TaNb3N in P2/m
functional: r2SCAN
ΔE_hull: 40 meV per atom
E_coh: 7.00 eV atom⁻¹
DOS(EF): 0.51 per eV per atom
γ_bare: 6.05 mJ/(mol K²)
mass density: 10.09 g/cm³
SOC-corrected formation energy: -0.595 eV atom⁻¹